Computed values

Cd2Ge (space group Fm-3m); MS0; formation energy: 0.09 eV per atom
KAs4O6Cl (space group P6/mmm), holes; HSE06 + SOC; highest power factor over relaxation time (300 K): 25 ×10¹⁰ W/(m K² s); highest power factor over relaxation time (600 K): 39 ×10¹⁰ W/(m K² s); highest power factor over relaxation time (900 K): 43 ×10¹⁰ W/(m K² s)